Calculated properties

Crystal & Symmetry & Functional & Result \\
\hline
LaThCo$_{2}$Ni$_{8}$ & P6/mmm & DFT-PBEsol & density 9.80 g/cm³; states at Fermi level 0.93 per eV per atom \\
Na$_{3}$CrCl$_{6}$ & P$\bar{3}$1c & r2SCAN+U and HSE06 & strongest infrared line 308 cm-1; strongest infrared line's intensity 534 km/mol; total infrared intensity 1405 km/mol; highest polar longitudinal frequency 350 cm-1 \\